Simulation summary

At the r²SCAN level, Fe₅Co₂Ni (space group #160) shows a unit cell volume (hexagonal axes) of 274.9 Å³ and a number of atoms in the cell of 24.
At the rev-vdW-DF2 level, HgP (space group #12) shows a unit cell volume of 192.4 Å³ and a number of formula units Z of 4.
At the r²SCAN level, LiAgC₂N₂ (space group #166) shows a unit cell volume (hexagonal axes) of 254.6 Å³ and a number of atoms in the cell of 18.
At the r²SCAN level, Na₂CuSnCl₆ (space group #146) shows a unit cell volume (hexagonal axes) of 712.8 Å³ and a number of formula units Z of 3.
According to optB88-vdW, Mg2BC2 (space group I4/mmm) has a unit cell volume of 117.3 Å³ and a number of formula units Z of 2.
According to PET-MAD-S 1.6 (machine-learned potential), NaBrF₂ (space group #166) has a unit cell volume (hexagonal axes) of 219.0 Å³ and a number of formula units Z of 3.
According to MACE-MPA-0 (machine-learned potential), HfSnSe₂S₂ (space group #1) has a unit cell volume (Z = 2) of 270.1 Å³ and a volume per atom of 22.51 Å³.
According to r²SCAN, La₃SbTe₂ (space group #71) has a unit cell volume of 414.8 Å³ and a number of atoms in the cell of 12.